Simulation summary

Fe3Al (space group Fm-3m, #225) was studied in DFT (r2SCAN), where its total spin moment per formula unit equals 7.43 μB.
Cu16Zn8RuSi7Te16S16 (space group P2, #3) was studied in r²SCANh, where its net magnetic moment per f.u. equals 0.00 μ_B.
SrZrSe2S (space group Pnma, #62) was studied in r²SCAN+rVV10, where its total spin moment equals 0.00 μB per formula unit.
Within optB86b-vdW+U, perovskite KNiF3 (space group Pm-3m, #221) (remark: other calculations of this phase find no net moment) is found to have a total spin moment of 2.0 μB per formula unit.
Within DFT (r2SCAN), Cr2P (space group P21/m, #11) is found to have a total spin moment of 0.00 μB/formula unit.
KMnW2O8 (space group P-1) was studied in r²SCAN+U (remark: the magnetic order is undecided), where its total magnetic moment equals 4.00 μB per formula unit.
Mg3W4Se4S4Cl6 (space group P3) was studied in r²SCAN+rVV10, where its total spin moment equals 0.00 μB per formula unit.
Within DFT (r2SCAN), LiAlSe2 (space group I-42d, #122) is found to have a total spin moment of 0.00 μB/formula unit.
ErAuO (space group R-3m, #166) was studied in DFT-PBE (remark: 4f moments left out), where its magnetic moment equals 0.00 μB/formula unit.
Ta2NbN (space group P4/nmm, #129) was studied in DFT (r2SCAN), where its net moment equals 0.00 μB/formula unit.
CoOs3As8 (space group C2/m, #12) was studied in DFT (r2SCAN) (remark: the magnetic order is undecided), where its total magnetic moment equals 1.00 μB/formula unit.
Li4SiS4 (space group C2/c, #15) was studied in DFT (r2SCAN), where its net moment equals 0.00 μB/formula unit.
LiZn14Pd4AlO20 (space group P-42m) was studied in DFT (r2SCAN), where its magnetic moment equals 0.00 μB/formula unit.
Within DFT (r2SCAN), U2Fe4GeSi3 (space group Amm2) is found to have a magnetic moment of 4.59 μB/formula unit.
Within optB86b-vdW, hexagonal Mn5Si3 is found to have a net magnetic moment per f.u. of 1.39 μ_B.
Ba2SnTe3 (space group Pmn21) was studied in r²SCAN+rVV10, where its total magnetic moment equals 0.00 μB per formula unit.
MoMnGaC (space group P-3m1) was studied in DFT (r2SCAN) (remark: another spin order may be lower), where its total magnetic moment equals 2.39 μB per formula unit.
Within PW91, LiAsCr4O8 (space group Imm2, #44) is found to have a net magnetic moment of 0.00 μB/formula unit.
Within hybrid DFT (HSE06), WAs14O24 (space group P1, #1) is found to have a magnetic moment of 0.00 μB/formula unit.
Mn2(CO3)(SeO3) (space group R3, #146) was studied in r²SCAN+U, where its net moment equals 0.00 μB/formula unit.
RbAg3Te2 (space group C2/m) was studied in DFT (r2SCAN), where its magnetic moment equals 0.00 μB per formula unit.
Y5Ni2Bi (space group I4/mcm, #140) was studied in DFT (r2SCAN), where its magnetic moment equals 0.00 μB per formula unit.
Within DFT (r2SCAN), La2O(CN2)2 (space group Pm, #6) is found to have a total magnetic moment of 0.00 μB per formula unit.
Within DFT (r2SCAN), Li15Ca5YF28 (space group P4mm) is found to have a total magnetic moment of 0.00 μB/formula unit.
Within DFT-PBEsol, Co3PtH (space group Pm-3m, #221) is found to have a magnetic moment of 4.86 μB/formula unit.
InGe3Te (space group R-3m, #166) was studied in r²SCAN+rVV10, where its total magnetic moment equals 0.00 μB per formula unit.
Within vdW-DF2, SrMnO3 (space group Pm-3m, #221) (remark: other calculations of this phase find no net moment) is found to have a net moment of 3.0 μB/formula unit.
AuRu(SO4)2 (space group P-1, #2) was studied in DFT (r2SCAN), where its total magnetic moment equals 0.00 μB per formula unit.
Within DFT-PBE, Co3Ni2Cu (space group P-3m1, #164) is found to have a magnetic moment per formula unit of 6.21 μB.
Within hybrid DFT (HSE06), Eu4Zn7CuGa8 (space group I-42m, #121) (remark: not the ground state) is found to have a net magnetic moment per f.u. of 28.16 μ_B.
Within DFT (r2SCAN), Ca3Ga2O6 (space group Pmc21, #26) is found to have a net magnetic moment of 0.00 μB/formula unit.
TiV2Mn2 (space group P4/nmm) was studied in DFT (r2SCAN), where its net moment equals 0.00 μB/formula unit.